Computed values

| compound | functional | unrelaxed work of separation [J/m²] | spacing [Å] | work function of the contact [eV] | change of vacuum level on adding the sheet [eV] |
|---|---|---|---|---|---|
| monolayer WSSe (S side down) on CoSi2(111) | r2SCAN+rVV10 | 0.375 | 3.10 | 5.29 | -0.877 |